DFT results

With r2SCAN+SOC, we obtain for In$_{4}$NPAs$_{2}$ (R3m, rhombohedral) a unit cell volume (hexagonal axes, 24 atoms) of 584.4 Å³.
With BEEF-vdW, we obtain for intermetallic TiCdMg$_{2}$ (P4/mmm, tetragonal) a unit cell volume of 80.79 Å³, a number of atoms in the cell of 4 and a volume per atom of 20.20 Å³.
Calculations on Mg4ZnSe5 (R3m) with DFT (PBEsol) yield a unit-cell volume (hexagonal axes, 30 atoms) of 760.8 Å³ and a volume per atom of 25.36 Å³.
With GFN1-xTB (tight binding), we obtain for In$_{2}$PAs (Pmm2, orthorhombic) a cell volume V of 109.0 Å³ and a number of formula units Z of 1.
With r2SCAN meta-GGA, we obtain for LaY2In (I-4m2) a conventional cell volume (8 atoms) of 240.4 Å³ and a volume per atom of 30.05 Å³.
Calculations on the strontium niobium tin oxide Sr$_{3}$Nb$_{2}$SnO$_{9}$ (P4/mmm, tetragonal) with DFT (PBE) yield a conventional cell volume of 204.4 Å³ and a number of formula units Z of 1.
With DFT (PBEsol), we obtain for Mg$_{2}$Pb$_{3}$S$_{4}$Se (R3m, rhombohedral) a unit cell volume (hexagonal axes) of 879.6 Å³ and a number of atoms in the cell of 30.
Calculations on hexagonal WO3 (P6/mmm) with DFT-LDA yield a unit cell volume (12 atoms) of 178.7 Å³.